First-principles data

When P-31c Ti3O(0001) on F-43m GaSb(111)B, fit 2 is calculated with r²SCAN+rVV10 (remark: this method failed a lab check: work of separation), the work of separation W_sep is 3.10 J m⁻².
We ran r²SCAN+rVV10 on monoclinic HgCdO₂ (100)/tetragonal SnO₂ (110) and found that its work of separation W_sep is 0.958 J m⁻², its smallest cross-interface atomic separation is 2.10 angstrom and its interface dipole barrier is -0.551 eV.
When Im-3m Ta(110) on C2/c Cu6Sn5(001) is calculated with r²SCAN+rVV10, the work of separation W_sep is 3.37 J m⁻², the smallest cross-interface atomic separation is 2.57 angstrom and the Φ(Ta) − Φ(Cu₆Sn₅) is 0.328 eV.
We ran r²SCAN+rVV10 on R-3m Pt2Te3(0001) on Im-3m W(110) and found that its work of separation W_sep is 1.95 J m⁻², its smallest cross-interface atomic separation is 2.69 angstrom and its Φ(Pt₂Te₃) − Φ(W) is -0.286 eV.
We ran r²SCAN+rVV10 on cubic Cu₃TaSe₄ (110)/cubic FeS₂ (100), lattice match 2 and found that its work of separation W_sep is 0.714 J m⁻², its smallest cross-interface atomic separation is 2.17 angstrom and its interface dipole barrier is -0.237 eV.
When tetragonal TaMoN (001)/cubic TbNiSb (110) is calculated with r²SCAN+rVV10 (remark: this method failed a lab check: work of separation), the work of separation W_sep is 1.69 J m⁻².
When Pnma BaSi2O5(100) on F-43m BP(110) is calculated with r²SCAN+rVV10, the work of separation W_sep is 0.29 J m⁻², the smallest cross-interface atomic separation is 3.31 angstrom and the interface dipole barrier is -0.41 eV.
We ran r²SCAN+rVV10 on I41md NbP(103) on Pnma NiSi(001) and found that its work of separation W_sep is 2.95 J m⁻², its smallest cross-interface atomic separation is 2.24 angstrom and its Φ(NbP) − Φ(NiSi) is 0.42 eV.
When cubic Al (110)/tetragonal AgTcO₄ (112) is calculated with r²SCAN+rVV10 (remark: this method failed a lab check: work of separation), the work of separation W_sep is 3.68 J m⁻².
When cubic Al (111)/tetragonal TbVO₄ (100) is calculated with r²SCAN+rVV10 (remark: this method failed a lab check: work of separation), the work of separation W_sep is 0.845 J m⁻².
When tetragonal Pd₄Se (001)/tetragonal MoSi₂ (001) is calculated with r²SCAN+rVV10, the work of separation W_sep is 4.56 J m⁻², the smallest cross-interface atomic separation is 2.24 angstrom and the Φ(Pd₄Se) − Φ(MoSi₂) is 0.149 eV.
When hexagonal YCu₅ (101̄0)/orthorhombic WP₂ (010) is calculated with r²SCAN+rVV10, the work of separation W_sep is 2.83 J m⁻², the smallest cross-interface atomic separation is 2.10 angstrom and the Φ(YCu₅) − Φ(WP₂) is -1.64 eV.
We ran r²SCAN+rVV10 on cubic Ag (111)/monoclinic LaNbO₄ (110), lattice match 3 (remark: this method failed a lab check: work of separation) and found that its work of separation W_sep is 0.666 J m⁻².
We ran r²SCAN+rVV10 on hexagonal YGa₂ (112̄0)/cubic CsCl (110) (remark: this method failed a lab check: work of separation) and found that its work of separation W_sep is 0.46 J m⁻².
When cubic Al (100)/monoclinic La₂SiO₅ (010), lattice match 4 is calculated with r²SCAN+rVV10 (remark: this method failed a lab check: work of separation), the work of separation W_sep is 0.905 J m⁻².
When orthorhombic YScO₃ (100)/hexagonal LiO (112̄0) is calculated with r²SCAN+rVV10, the work of separation W_sep is 1.60 J m⁻², the smallest cross-interface atomic separation is 1.80 angstrom and the interface dipole barrier is 0.93 eV.